Computed values

| formula | space group | theory | result |
|---|---|---|---|
| Sr2BiV3O11 | P-1 | r2SCAN | density of states effective mass for electrons 7.0 mₑ; electron effective density of states (Nc) at room temperature 4.6e+20 per cm³; splitting between the lowest and second-lowest conduction bands 0.05 eV; m_h 6.8 mₑ; density of states effective mass of holes 5.9 mₑ; effective density of states in the valence band at room temperature 3.6e+20 per cm³ |
| La2Cu2O5 | C2/c | r2SCAN | density of states effective mass for electrons 8.6 mₑ; electron effective density of states (Nc) at room temperature 6.3e+20 per cm³; gap to the next-higher conduction band in the same spin channel 0.00 eV; m_h 3.8 mₑ; density of states effective mass of holes 4.9 mₑ; effective density of states in the valence band at room temperature 2.7e+20 per cm³ |
| C13H17ClN4O3 | P-1 | r²SCAN+rVV10 | density of states effective mass for electrons 9.1 mₑ; electron effective density of states (Nc) at room temperature 6.8e+20 per cm³; splitting between the lowest and second-lowest conduction bands 0.05 eV; m_h 4.6 mₑ; density of states effective mass of holes 5.4 mₑ; effective density of states in the valence band at room temperature 3.2e+20 per cm³ |
| RbInBr6 | P1 | r²SCAN+rVV10 | density of states effective mass for electrons 6.3 mₑ; electron effective density of states (Nc) at room temperature 4e+20 per cm³; splitting between the lowest and second-lowest conduction bands 0.98 eV; m_h 2.9 mₑ; density of states effective mass of holes 5.8 mₑ; effective density of states in the valence band at room temperature 3.5e+20 per cm³ |
| AgNpO2(SeO3) | P21/c | r2SCAN | density of states effective mass for electrons 22 mₑ; electron effective density of states (Nc) at room temperature 2.6e+21 per cm³; gap to the next-higher conduction band in the same spin channel 0.00 eV; m_h 45 mₑ; density of states effective mass of holes 22 mₑ; effective density of states in the valence band at room temperature 2.6e+21 per cm³ |
| CaCr2(PO4)2 | P-1 | r²SCAN+U | density of states effective mass for electrons 9.9 mₑ; electron effective density of states (Nc) at room temperature 7.9e+20 per cm³; gap to the next-higher conduction band in the same spin channel 0.01 eV; density of states effective mass of holes 12 mₑ; effective density of states in the valence band at room temperature 1.1e+21 per cm³; splitting between the top valence band and the next same-spin band 0.02 eV |
| Ca2ZrMoO6 | P-1 | r²SCAN+U | density of states effective mass for electrons 2.1 mₑ; electron effective density of states (Nc) at room temperature 7.6e+19 per cm³; gap to the next-higher conduction band in the same spin channel 0.93 eV; m_h 5.9 mₑ; density of states effective mass of holes 9.1 mₑ; effective density of states in the valence band at room temperature 6.9e+20 per cm³ |
| KTl2AsBr6 | R-3 | r²SCAN+rVV10 | density of states effective mass for electrons 2.4 mₑ; electron effective density of states (Nc) at room temperature 9.4e+19 per cm³; splitting between the lowest and second-lowest conduction bands 0.14 eV; m_h 3.9 mₑ; density of states effective mass of holes 6.7 mₑ; effective density of states in the valence band at room temperature 4.3e+20 per cm³ |
| K2SrCd2Se4 | C2/m | r²SCAN+rVV10 | density of states effective mass for electrons 0.24 mₑ; electron effective density of states (Nc) at room temperature 3e+18 per cm³; splitting between the lowest and second-lowest conduction bands 1.05 eV; m_h 0.99 mₑ; density of states effective mass of holes 3.3 mₑ; effective density of states in the valence band at room temperature 1.5e+20 per cm³ |
| KAlCr2O8 | P-3m1 | r2SCAN | density of states effective mass for electrons 11 mₑ; electron effective density of states (Nc) at room temperature 8.7e+20 per cm³; splitting between the lowest and second-lowest conduction bands 0.00 eV; m_h 2.2 mₑ; density of states effective mass of holes 4.1 mₑ; effective density of states in the valence band at room temperature 2.1e+20 per cm³ |
| HgCdAt4 | P-4m2 | r²SCAN+rVV10 | density of states effective mass for electrons 0.14 mₑ; electron effective density of states (Nc) at room temperature 1.4e+18 per cm³; splitting between the lowest and second-lowest conduction bands 1.69 eV; m_h 0.98 mₑ; density of states effective mass of holes 2.0 mₑ; effective density of states in the valence band at room temperature 7e+19 per cm³ |
| SrZn2P2 | I4/mmm | r2SCAN | density of states effective mass for electrons 0.37 mₑ; electron effective density of states (Nc) at room temperature 5.6e+18 per cm³; splitting between the lowest and second-lowest conduction bands 0.78 eV; m_h 0.41 mₑ; density of states effective mass of holes 0.71 mₑ; effective density of states in the valence band at room temperature 1.5e+19 per cm³ |
| Zn3Mn3(AsO4)4 | P21/c | r²SCAN+U | density of states effective mass for electrons 0.38 mₑ; electron effective density of states (Nc) at room temperature 5.9e+18 per cm³; gap to the next-higher conduction band in the same spin channel 0.81 eV; m_h 39 mₑ; density of states effective mass of holes 18 mₑ; effective density of states in the valence band at room temperature 1.9e+21 per cm³ |
| Rb3K2OsO6 | C2/m | r2SCAN | density of states effective mass for electrons 4.3 mₑ; electron effective density of states (Nc) at room temperature 2.2e+20 per cm³; gap to the next-higher conduction band in the same spin channel 0.05 eV; energy distance to the bottom of the conduction band of opposite spin 0.21 eV; m_h 10 mₑ; density of states effective mass of holes 9.7 mₑ |
| MgMnF6 | R-3 | r²SCAN+U | density of states effective mass for electrons 6.8 mₑ; electron effective density of states (Nc) at room temperature 4.4e+20 per cm³; gap to the next-higher conduction band in the same spin channel 0.12 eV; energy distance to the bottom of the conduction band of opposite spin 0.79 eV; m_h 4.9 mₑ; density of states effective mass of holes 6.7 mₑ |
| (N2H6)(C2O2N8) | P-1 | r²SCAN+rVV10 | density of states effective mass for electrons 8.0 mₑ; electron effective density of states (Nc) at room temperature 5.6e+20 per cm³; splitting between the lowest and second-lowest conduction bands 0.58 eV; m_h 4.4 mₑ; density of states effective mass of holes 7.0 mₑ; effective density of states in the valence band at room temperature 4.6e+20 per cm³ |
| K3HCl2 | P-3m1 | r²SCAN+rVV10 | density of states effective mass for electrons 0.49 mₑ; electron effective density of states (Nc) at room temperature 8.6e+18 per cm³; splitting between the lowest and second-lowest conduction bands 1.40 eV; m_h 6.1 mₑ; density of states effective mass of holes 11 mₑ; effective density of states in the valence band at room temperature 8.9e+20 per cm³ |
| Am(HF)(BF4)2F | P21/m | r2SCAN | density of states effective mass for electrons 9.2 mₑ; electron effective density of states (Nc) at room temperature 7e+20 per cm³; gap to the next-higher conduction band in the same spin channel 0.10 eV; energy distance to the bottom of the conduction band of opposite spin 2.58 eV; m_h 22 mₑ; density of states effective mass of holes 10 mₑ |
| K3Pu(BO3)2 | C2/m | r2SCAN | density of states effective mass for electrons 3.1 mₑ; electron effective density of states (Nc) at room temperature 1.3e+20 per cm³; gap to the next-higher conduction band in the same spin channel 0.09 eV; energy distance to the bottom of the conduction band of opposite spin 0.31 eV; density of states effective mass of holes 24 mₑ; effective density of states in the valence band at room temperature 3e+21 per cm³ |
| Ba2OAtF | C2/m | r²SCAN+rVV10 | density of states effective mass for electrons 0.37 mₑ; electron effective density of states (Nc) at room temperature 5.6e+18 per cm³; splitting between the lowest and second-lowest conduction bands 1.05 eV; m_h 6.5 mₑ; density of states effective mass of holes 13 mₑ; effective density of states in the valence band at room temperature 1.2e+21 per cm³ |
| Cu(SO2)2(PF6)2 | Fdd2 | r2SCAN | density of states effective mass for electrons 21 mₑ; electron effective density of states (Nc) at room temperature 2.4e+21 per cm³; gap to the next-higher conduction band in the same spin channel 0.00 eV; energy distance to the bottom of the conduction band of opposite spin 1.45 eV; m_h 25 mₑ; density of states effective mass of holes 7.5 mₑ |
| K2InAlSe4 | I-4 | r²SCAN+rVV10 | density of states effective mass for electrons 0.31 mₑ; electron effective density of states (Nc) at room temperature 4.4e+18 per cm³; splitting between the lowest and second-lowest conduction bands 1.63 eV; m_h 0.82 mₑ; density of states effective mass of holes 0.84 mₑ; effective density of states in the valence band at room temperature 1.9e+19 per cm³ |
| Co6OF11 | Amm2 | r²SCAN+U | density of states effective mass for electrons 9.6 mₑ; electron effective density of states (Nc) at room temperature 7.5e+20 per cm³; gap to the next-higher conduction band in the same spin channel 0.56 eV; energy distance to the bottom of the conduction band of opposite spin 2.34 eV; m_h 8.2 mₑ; density of states effective mass of holes 6.9 mₑ |
| KLaIn2Br6 | R3 | r²SCAN+rVV10 | density of states effective mass for electrons 23 mₑ; electron effective density of states (Nc) at room temperature 2.7e+21 per cm³; splitting between the lowest and second-lowest conduction bands 0.05 eV; m_h 3.6 mₑ; density of states effective mass of holes 4.6 mₑ; effective density of states in the valence band at room temperature 2.5e+20 per cm³ |